DFT results

compound; symmetry; theory; result
Zn3(PO4)2·4H2O; P-1; r2SCAN shifted to the HSE06 gap; "principal refractive index at 589 nm (35° from b) 1.60; 589 nm refractive index along an indicatrix axis inclined at 34° to a 1.61; refractive index at 589 nm at 18° to the c axis 1.64"
SrCu2Se2; P-3m1; r2SCAN shifted to the HSE06 gap; "ordinary index no at 589 nm (E ⊥ c) 3.01; nc(589 nm) 3.07"